Within r²SCAN+rVV10, BF3 (P212121) is found to have a unit cell volume (16 atoms) of 192.6 Å³.